Task: estimate the HSE06 + SOC result for electrons in the conduction band of Ir4Si5 [P2_1/m, #11].
Answer: maximum S²σ/τ at room temperature 0.070 ×10¹⁰ W/(m K² s), maximum S²σ/τ at 600 K 0.18 ×10¹⁰ W/(m K² s) and maximum S²σ/τ at 900 K 0.28 ×10¹⁰ W/(m K² s)

Task: estimate the r²SCAN+rVV10 result for In2Sn2Bi [P-3m1, #164].
Answer: σ_abs/V for a small spherical nanoparticle in water at λ = 400–700 nm 4.4 μm²/μm³ and σ_abs/V for a small spherical nanoparticle in water at λ = 700–1350 nm 1.3 μm²/μm³

Q: What does r2SCAN give for Ag2InBS4 [I-4]?
A: The modulus of elasticity in shear is 17.7 GPa, the Young's modulus of elasticity is 49.2 GPa, the Poisson's ratio is 0.39, the volumetric mass density is 4.82 g cm⁻³, the hydrostatic bulk modulus is 73.6 GPa and the A^U is 0.29.

Q: What does r²SCAN+rVV10 give for Fd-3m MgAl2O4(100) on R-3m CuGaO2(01-12)?
A: The shortest interatomic distance across the interface is 1.77 Å and the dipole-induced potential shift at the interface is 0.487 eV.

Task: estimate the r2SCAN result for CaScAu2Ga2 [P-3m1, #164].
Answer: ε2 at 3 eV excluding the intraband (Drude) term 14 and ε2 at 5 eV excluding the intraband (Drude) term 8.4

Task: estimate the r²SCAN+rVV10 shifted to the HSE06 gap result for CmHCl2 [R3m, #160].
Answer: zero-frequency electronic refractive index 1.97, optical dielectric constant 3.87, RI at 589 nm 2.01, long-wavelength Δn 0.122, birefringence value (Δn) at λ = 589 nm 0.135 and Abbe coefficient 36

Q: What does r2SCAN give for La2Co3PtAs4 [P-4m2, #115]?
A: The La 5d electron count per atom (filled states) is 2.3, the La 4f electron count per atom (filled states) is 0.2, the mean energy of the filled lanthanum 4f states measured from the Fermi level is -1.92 eV, the Co 3d electron count per atom (filled states) is 7.9, the mean energy of the filled cobalt 3d states measured from the Fermi level is -1.82 eV and the Pt 5d electron count per atom (filled states) is 9.0.

Q: What does r²SCAN+rVV10 give for MgAl2O4 (100) grown on RbMnF3 (100)?
A: The shortest interatomic distance across the interface is 1.76 Å.

Task: estimate the r2SCAN result for Mn5Al [Cmmm, #65].
Answer: average Bader volume per Mn atom 14.2 Å^3 and average Bader volume per Al atom 11.7 Å^3

Task: estimate the r2SCAN result for AlTi4N3 [P63/mmc] (at 600 K) (remark: metallic, and in good metals electrons carry most of the heat; by r2SCAN, their part is 16 W/(m K) at 300 K; the lattice part leaves out scattering by electrons, so may be too high).
Answer: κL 15 W/(m K), lattice contribution to thermal conductivity in the isotopically pure limit 15 W/(m K), κph with boundary scattering for 100 nm grains 11 W/(m K), lattice heat diffusivity 4.3 mm²/s, isochoric heat capacity per unit volume 3.40 MJ/(m³ K) and heat-capacity-weighted anharmonic phonon linewidth as a percentage of frequency 1.2

Task: estimate the r2SCAN result for Y4MgSn4 [Pnma, #62].
Answer: formation energy per atom -0.80 eV/atom

Task: estimate the r²SCAN+rVV10 result for P42/nmc Nb4O5(101) on P-6m2 InSe(0001) (remark: this method failed a lab check: work of separation).
Answer: W_sep 0.99 J/m^2

Task: estimate the PBEsol result for a neutral C vacancy (site 3 of 6) in Ta4NbV3C8 [Pmm2, #25] (32-atom supercell, referenced to the pure elements).
Answer: E_form 0.14 eV

Task: estimate the SG4 result for Mg2In5Bi [Pbam, #55].
Answer: electronic density of states near the Fermi level (within about 0.4 eV) 0.445 states/eV per atom

Task: estimate the r2SCAN result for La3InS6 [P2_12_12, #18].
Answer: maximum polar LO phonon wavenumber 370 1/cm

Task: estimate the r2SCAN result for Ti5GaGe3 [P6_3/mcm, #193].
Answer: Ti 3d partial density of states at the Fermi level per eV per Ti atom 0.91, Ge 4s partial density of states at the Fermi level per eV per Ge atom 0.009, Ge 4p partial density of states at the Fermi level per eV per Ge atom 0.10, Ga 4s partial density of states at the Fermi level per eV per Ga atom 0.009 and Ga 4p partial density of states at the Fermi level per eV per Ga atom 0.28

Task: estimate the r²SCAN+rVV10 result for ordered Ta0.5Nb0.5Se2 [P-6m2, #187].
Answer: mean atoms-in-molecules (AIM) charge on Ta 1.65 e, mean atoms-in-molecules (AIM) charge on Nb 1.53 e and mean atoms-in-molecules (AIM) charge on Se -0.79 e

Task: estimate the r²SCAN+rVV10 result for LaBi2Sb2 [Cmcm].
Answer: atomic volume 31.5 Å3/atom

Task: estimate the r2SCAN result for ZrRh2Ir [P4/mmm, #123] (remark: metallic, and in good metals electrons carry most of the heat).
Answer: ratio of bulk to shear moduli (K/G) 1.85, longitudinal wave speed cL 5.68 km s⁻¹, shear wave velocity 3.18 km s⁻¹, mean sound velocity vm 3.54 km s⁻¹, Debye temperature 425 K and glass limit of κ_lat 1.1 W/(m K)

Task: estimate the GW (G₀W₀@r²SCAN) result for calcite calcium carbonate.
Answer: computed minimum vertical gap between the valence and conduction bands 9.08 eV, quasiparticle weight at the valence band maximum 0.80 and quasiparticle weight at the conduction band minimum 0.87

Task: estimate the r2SCAN result for FeCoAlB2 [Amm2, #38].
Answer: formation energy per atom -0.27 eV/atom

Task: estimate the r²SCAN+rVV10 with HSE06 band edges result for a Li dopant on a Cd site in sphalerite-type cadmium selenide (in the growth environment that most promotes this defect).
Answer: formation energy for EF in the middle of the band gap 0.40 eV

Task: estimate the r2SCAN result for LiRa2IO6 [Fm-3m, #225].
Answer: electron effective mass mn* (density of states) 0.55 m₀, conduction band effective density of states Nc at room temperature 1e+19 per cm³, gap to the next-higher conduction band 3.36 eV, hole effective mass 3.1 m₀, effective hole mass for density of states calculations 12 m₀ and VB effective density of states at room temperature 1.1e+21 per cm³

Task: estimate the r2SCAN result for Sc2TeO6 (scandium tellurate) [P321, #150].
Answer: E(VB) − E(VB−1) 0.00 eV